DFT results

MgIn7 [Fm-3m] by r2SCAN → resistivity rise at 300 K 0.34 % per K, resistivity at 77 K 3.0 μΩ cm, resistivity of 8nm wire along best of three axes at 300 K 27 μΩ cm, current weighted mean free path at 300 K 8.1 nm, Drude lifetime at 300 K 5.4 fs, electronic thermal conductivity by Wiedemann Franz at 300 K 57 W/(m K)
tetragonal Ir₂CaGe₂ [I4/mmm, No. 139] by PBEsol + spin-orbit coupling → resistivity rise at 300 K 0.36 % per K, resistivity at 77 K 2.9 μΩ cm, resistivity of 8nm wire along best of three axes at 300 K 27 μΩ cm, current weighted mean free path at 300 K 11 nm, Drude lifetime at 300 K 17 fs, electronic thermal conductivity by Wiedemann Franz at 300 K 42 W/(m K)
orthorhombic SnCa [Cmcm, No. 63] by r2SCAN → resistivity rise at 300 K 0.35 % per K, resistivity at 77 K 7.3 μΩ cm, resistivity of 8nm wire along best of three axes at 300 K 59 μΩ cm, current weighted mean free path at 300 K 9.6 nm, Drude lifetime at 300 K 15 fs, electronic thermal conductivity by Wiedemann Franz at 300 K 19 W/(m K)
C15 Pt₂La by PBEsol + spin-orbit coupling → resistivity rise at 300 K 0.35 % per K, resistivity at 77 K 7.8 μΩ cm, resistivity of 8nm wire along best of three axes at 300 K 63 μΩ cm, current weighted mean free path at 300 K 7.8 nm, Drude lifetime at 300 K 18 fs, electronic thermal conductivity by Wiedemann Franz at 300 K 19 W/(m K)
trigonal In₃Ni₂ [P3̄m1, No. 164] by r2SCAN → resistivity rise at 300 K 0.36 % per K, resistivity at 77 K 1.2 μΩ cm, resistivity of 8nm wire along best of three axes at 300 K 20 μΩ cm, current weighted mean free path at 300 K 22 nm, Drude lifetime at 300 K 25 fs, electronic thermal conductivity by Wiedemann Franz at 300 K 100 W/(m K)
hexagonal Al₅W [P6₃22, No. 182] by r2SCAN → resistivity rise at 300 K 0.41 % per K, resistivity at 77 K 1.1 μΩ cm, resistivity of 8nm wire along best of three axes at 300 K 35 μΩ cm, current weighted mean free path at 300 K 24 nm, Drude lifetime at 300 K 28 fs, electronic thermal conductivity by Wiedemann Franz at 300 K 68 W/(m K)
cubic InNi₄Y [F4̄3m, No. 216] by r2SCAN → resistivity rise at 300 K 0.36 % per K, resistivity at 77 K 3.8 μΩ cm, resistivity of 8nm wire along best of three axes at 300 K 40 μΩ cm, current weighted mean free path at 300 K 5.8 nm, Drude lifetime at 300 K 19 fs, electronic thermal conductivity by Wiedemann Franz at 300 K 29 W/(m K)
trigonal CuNiSb₂ [P3̄m1, No. 164] by r2SCAN → resistivity rise at 300 K 0.35 % per K, resistivity at 77 K 1.7 μΩ cm, resistivity of 8nm wire along best of three axes at 300 K 20 μΩ cm, current weighted mean free path at 300 K 14 nm, Drude lifetime at 300 K 14 fs, electronic thermal conductivity by Wiedemann Franz at 300 K 80 W/(m K)
tetragonal Ir₄SiP [P4/mmm, No. 123] by r2SCAN → resistivity rise at 300 K 0.37 % per K, resistivity at 77 K 1.1 μΩ cm, resistivity of 8nm wire along best of three axes at 300 K 14 μΩ cm, current weighted mean free path at 300 K 11 nm, Drude lifetime at 300 K 10 fs, electronic thermal conductivity by Wiedemann Franz at 300 K 110 W/(m K)
tetragonal Al₄La [I4/mmm, No. 139] by r2SCAN → resistivity rise at 300 K 0.37 % per K, resistivity at 77 K 3.8 μΩ cm, resistivity of 8nm wire along best of three axes at 300 K 33 μΩ cm, current weighted mean free path at 300 K 6.4 nm, Drude lifetime at 300 K 8.0 fs, electronic thermal conductivity by Wiedemann Franz at 300 K 31 W/(m K)
tetragonal AuBaGe₃ [I4mm, No. 107] by PBEsol + spin-orbit coupling → resistivity rise at 300 K 0.35 % per K, resistivity at 77 K 3.3 μΩ cm, resistivity of 8nm wire along best of three axes at 300 K 28 μΩ cm, current weighted mean free path at 300 K 11 nm, Drude lifetime at 300 K 11 fs, electronic thermal conductivity by Wiedemann Franz at 300 K 39 W/(m K)
hexagonal Rh₆LaGe₄ [P6̄m2, No. 187] by r2SCAN → resistivity rise at 300 K 0.36 % per K, resistivity at 77 K 4.2 μΩ cm, resistivity of 8nm wire along best of three axes at 300 K 44 μΩ cm, current weighted mean free path at 300 K 9.3 nm, Drude lifetime at 300 K 18 fs, electronic thermal conductivity by Wiedemann Franz at 300 K 26 W/(m K)
tetragonal InAu₂Y₂ [P4/mbm, No. 127] by r2SCAN → resistivity rise at 300 K 0.34 % per K, resistivity at 77 K 9.3 μΩ cm, resistivity of 8nm wire along best of three axes at 300 K 30 μΩ cm, current weighted mean free path at 300 K 4.3 nm, Drude lifetime at 300 K 7.0 fs, electronic thermal conductivity by Wiedemann Franz at 300 K 17 W/(m K)
tetragonal Zr₃P [P4₂/n, No. 86] by PBEsol → resistivity rise at 300 K 0.37 % per K, resistivity at 77 K 29 μΩ cm, resistivity of 8nm wire along best of three axes at 300 K 230 μΩ cm, current weighted mean free path at 300 K 1.8 nm, Drude lifetime at 300 K 9.0 fs, electronic thermal conductivity by Wiedemann Franz at 300 K 3.7 W/(m K)
tetragonal Ru₂CaSiP [I4mm, No. 107] by r2SCAN → resistivity rise at 300 K 0.39 % per K, resistivity at 77 K 3.1 μΩ cm, resistivity of 8nm wire along best of three axes at 300 K 37 μΩ cm, current weighted mean free path at 300 K 6.0 nm, Drude lifetime at 300 K 11 fs, electronic thermal conductivity by Wiedemann Franz at 300 K 27 W/(m K)
L21 GaNi₂Sc by r2SCAN → resistivity rise at 300 K 0.35 % per K, resistivity at 77 K 3.8 μΩ cm, resistivity of 8nm wire along best of three axes at 300 K 26 μΩ cm, current weighted mean free path at 300 K 4.9 nm, Drude lifetime at 300 K 8.5 fs, electronic thermal conductivity by Wiedemann Franz at 300 K 37 W/(m K)
tetragonal MoW₃ [I4/mmm, No. 139] by r2SCAN → resistivity rise at 300 K 0.37 % per K, resistivity at 77 K 0.68 μΩ cm, resistivity of 8nm wire along best of three axes at 300 K 16 μΩ cm, current weighted mean free path at 300 K 17 nm, Drude lifetime at 300 K 16 fs, electronic thermal conductivity by Wiedemann Franz at 300 K 130 W/(m K)
Y3Rh3Ga8 [Immm] by r2SCAN → resistivity rise at 300 K 0.36 % per K, resistivity at 77 K 10 μΩ cm, resistivity of 8nm wire along best of three axes at 300 K 64 μΩ cm, current weighted mean free path at 300 K 3.9 nm, Drude lifetime at 300 K 8.2 fs, electronic thermal conductivity by Wiedemann Franz at 300 K 12 W/(m K)
D019 Ir₃W [P6₃/mmc, No. 194] by r2SCAN → resistivity rise at 300 K 0.36 % per K, resistivity at 77 K 2.6 μΩ cm, resistivity of 8nm wire along best of three axes at 300 K 22 μΩ cm, current weighted mean free path at 300 K 6.8 nm, Drude lifetime at 300 K 11 fs, electronic thermal conductivity by Wiedemann Franz at 300 K 41 W/(m K)
Zr3SiC [Cmcm] by r2SCAN → resistivity rise at 300 K 0.40 % per K, resistivity at 77 K 3.6 μΩ cm, resistivity of 8nm wire along best of three axes at 300 K 26 μΩ cm, current weighted mean free path at 300 K 4.9 nm, Drude lifetime at 300 K 11 fs, electronic thermal conductivity by Wiedemann Franz at 300 K 23 W/(m K)
D024 Ni₃Ti by r2SCAN → resistivity rise at 300 K 0.39 % per K, resistivity at 77 K 2.4 μΩ cm, resistivity of 8nm wire along best of three axes at 300 K 63 μΩ cm, current weighted mean free path at 300 K 32 nm, Drude lifetime at 300 K 54 fs, electronic thermal conductivity by Wiedemann Franz at 300 K 31 W/(m K)
orthorhombic SnPtTb [Pnma, No. 62] by r2SCAN → resistivity rise at 300 K 0.34 % per K, resistivity at 77 K 8.1 μΩ cm, resistivity of 8nm wire along best of three axes at 300 K 37 μΩ cm, current weighted mean free path at 300 K 5.9 nm, Drude lifetime at 300 K 8.8 fs, electronic thermal conductivity by Wiedemann Franz at 300 K 19 W/(m K)
hexagonal Nb₃MgS₆ [P6₃22, No. 182] by r2SCAN → resistivity rise at 300 K 0.39 % per K, resistivity at 77 K 9.3 μΩ cm, resistivity of 8nm wire along best of three axes at 300 K 86 μΩ cm, current weighted mean free path at 300 K 4.4 nm, Drude lifetime at 300 K 10 fs, electronic thermal conductivity by Wiedemann Franz at 300 K 9.2 W/(m K)